DFT results

tetragonal InAgSe2, +1.6% uniaxial strain along [001] | r2SCAN | E_onset (α = 10 μm⁻¹) 1.960 eV | reflectance at 589 nm 27.32 % | refractive index at 589 nm 3.074 | extinction coefficient at 589 nm 0.566 | refractive index at 193 nm 2.093 | extinction coefficient at 193 nm 2.039 [measured: unstrained InAgSe2 (chalcopyrite, I-42d): refractive index = 2.62 (at 10600 nm)]
Ba2TiGeO6 [P4/mmm] | MS1 | E_onset (α = 10 μm⁻¹) 3.297 eV | reflectance at 589 nm 17.91 % | refractive index at 589 nm 2.467 | extinction coefficient at 589 nm 0.000 | refractive index at 193 nm 2.079 | extinction coefficient at 193 nm 0.546
orthorhombic ZnGeP2 [#31] | r2SCAN | E_onset (α = 10 μm⁻¹) 1.898 eV | reflectance at 589 nm 36.66 % | refractive index at 589 nm 3.981 | extinction coefficient at 589 nm 0.573 | refractive index at 193 nm 1.652 | extinction coefficient at 193 nm 2.684 [measured: ZnGeP2 (chalcopyrite, I-42d): refractive index = 3.1 (mid-infrared)]
orthorhombic Ag2CdMgCs2S4 [#21], on the lattice of Cs2MgZnAg2S4 | r2SCAN | E_onset (α = 10 μm⁻¹) 3.552 eV | reflectance at 589 nm 16.15 % | refractive index at 589 nm 2.344 | extinction coefficient at 589 nm 0.000 | refractive index at 193 nm 1.927 | extinction coefficient at 193 nm 1.419
tetragonal GaAuS2 [#122], on the lattice of AgGaS2 | r2SCAN | E_onset (α = 10 μm⁻¹) 2.139 eV | reflectance at 589 nm 28.23 % | refractive index at 589 nm 3.200 | extinction coefficient at 589 nm 0.439 | refractive index at 193 nm 2.452 | extinction coefficient at 193 nm 1.679
rhombohedral ordered Cd0.75Hg0.25S [#160], +3% biaxial strain in the (11-20) plane, other dimensions held | HSE06 | E_onset (α = 10 μm⁻¹) 2.827 eV | reflectance at 589 nm 19.20 % | refractive index at 589 nm 2.504 | extinction coefficient at 589 nm 0.344 | refractive index at 193 nm 2.653 | extinction coefficient at 193 nm 1.383
tetragonal ordered MgS0.8Te0.2 [#82] | HSEsol | E_onset (α = 10 μm⁻¹) 4.552 eV | reflectance at 589 nm 13.34 % | refractive index at 589 nm 2.151 | extinction coefficient at 589 nm 0.000 | refractive index at 193 nm 2.695 | extinction coefficient at 193 nm 1.684